Computed values

r2SCAN+SOC run on C14H12F2MnO6 (space group No. 14) finished: MAE density = 0.0043 MJ/m³, magneto-crystalline anisotropy energy E_MCA = 0.0089 meV per magnetic atom
r2SCAN meta-GGA run on (001) YCr2SiC surface (space group No. 63), Cr termination above C finished: work function φ = 3.83 eV
HSE06+SOC run on Sr2ScTaS6 (space group No. 14), hole-type charge carriers finished: thermoelectric power at 600 K and a carrier density of 1e+18 cm⁻³ = 579 uV/K, thermoelectric power at 600 K and a carrier density of 1e+19 cm⁻³ = 383 uV/K, thermoelectric power at 600 K and a carrier density of 1e+20 cm⁻³ = 204 uV/K, thermoelectric power at 600 K and a carrier density of 1e+21 cm⁻³ = 92 uV/K
HSE06 hybrid DFT run on Sc3FeGa3Sn2 (space group P-62m), (10-10) surface, 12.0 Å film (remark: doubtful: it includes the strain energy of another functional's geometry) finished: surface energy = 1.06 J/m^2
DFT-LDA run on Ag4InGa (space group Cmcm), -1.5% biaxial strain in the (100) plane finished: theoretical band gap = 0.00 eV
HSE06 hybrid DFT run on Rb2AsBr5 (space group No. 107) finished: theoretical Eg^dir = 3.60 eV, theoretical band gap with SOC = 3.28 eV
PET-OMat-S (machine-learned potential) run on Si3Ge2Sn (space group Cm), (010) surface, 8.0 Å film, hydrogen-capped finished: γ (relative to bulk and molecular H2) = 0.139 J/m^2
r2SCAN with HSE06 band edges run on CuPt-ordered Ga0.5Al0.5As, aluminum-site silicon finished: E(0/+) - E_VBM = 1.70 eV, E_CBM - E(0/+) = 0.01 eV
HSE06 hybrid DFT run on Rb3TaTe4 (space group I-43m) finished: theoretical band gap = 2.01 eV
r2SCAN+rVV10 run on ReP2H8Br6 (space group Fm-3m) finished: E_above_hull = 0.0 meV per atom, atomization energy per atom = 2.81 eV per atom, mass density = 3.83 g/cm³, SOC-corrected formation energy = -0.292 eV per atom
PET-OMAD-S (machine-learned potential) run on KCaBN2 (space group No. 119) finished: lowest ω_opt(Γ) (< 0 if imaginary) = 107.4 cm-1
r2SCAN meta-GGA run on Rb3(SO4)F (space group No. 140) finished: non-SOC r2SCAN band gap = 6.02 eV